Calculated properties

W5Si3(110)/cubic CdSe(110) interface by r2SCAN+rVV10 => shortest distance across 2.41 Å, interface dipole 0.134 eV
LaRu2(111)/TiS2(0001) interface by r2SCAN+rVV10 => shortest distance across 2.36 Å, interface dipole -3.13 eV
Al(110)/RbIO3(11-20) interface by r2SCAN+rVV10 => shortest distance across 1.78 Å, interface dipole 0.116 eV
VTc(100)/MnPS3(001) interface by r2SCAN+rVV10 => shortest distance across 2.26 Å